Computed values

Calculations on a C–F defect pair (C_S–F_S) in 2H-molybdenum disulfide with HSE06 (remark: shallow levels aren't counted) yield a highest stable charge of 0 e and a lowest stable charge of -2 e. Calculations on a Na–Na defect pair (Na_Cd–Na_Cd) in zinc-blende cadmium telluride with HSE06 (remark: a lower state of Na_Cd–Na_Cd(0) may be missing; shallow levels aren't counted) yield a highest stable charge of 0 e. With HSE06, we obtain for an O-site vacancy (V_O) in rutile titanium dioxide (remark: sensitive to the host's soft mode; shallow levels aren't counted) a highest stable charge of 2 e and a lowest stable charge of 0 e. With HSE06, we obtain for O on As's site next to a vacancy of Ga in zinc-blende GaAs (space group F-43m) (remark: shallow levels aren't counted) a highest stable charge of 0 e and a lowest stable charge of -2 e.